PBEsol predicts that HfTaC2 in P4/nmm has a unit-cell volume of 92.21 Å³, a number of formula units Z of 2 and a volume per atom of 11.53 Å³.
r2SCAN predicts that cubic ZnAs2 (zinc diarsenide) in Pa-3 has a unit-cell volume of 236.8 Å³ and a number of atoms in the cell of 12.
r2SCAN+rVV10 predicts that cubic Ba2BiO in Fd-3m has a unit-cell volume (Z = 16) of 1967 Å³.
PBEsol gives monoclinic La2Al2Se in C2/m a unit-cell volume of 258.0 Å³ and a number of formula units Z of 2.
SevenNet-0 (machine-learned potential) gives BaAuO2 in C2/m a unit-cell volume of 195.8 Å³, a number of formula units Z of 2 and a volume per atom of 24.48 Å³.
PBEsol predicts that anatase-type zirconium(IV) oxide in I41/amd has a unit-cell volume (12 atoms) of 170.7 Å³.
PBEsol predicts that Pb3Nb2SnO9 in Pm has a unit-cell volume of 227.2 Å³ and a number of atoms in the cell of 15.
r2SCAN gives Sc3FeAl3Ge2 in P-62m a unit-cell volume of 153.0 Å³ and a number of atoms in the cell of 9.
r2SCAN+U gives orthorhombic RbFeCl3·2H2O in Pcca a unit-cell volume (Z = 4) of 697.0 Å³ and a volume per atom of 15.84 Å³.
HSE06 gives beta-sodium ferrite a unit-cell volume of 218.1 Å³ and a number of atoms in the cell of 16.
PBE+U predicts that Ca3CrNiO6 in C2/c has a unit-cell volume of 513.5 Å³ and a number of formula units Z of 4.
r2SCAN predicts that monoclinic In3AlTe6 in Pm has a unit-cell volume of 430.0 Å³ and a number of formula units Z of 1.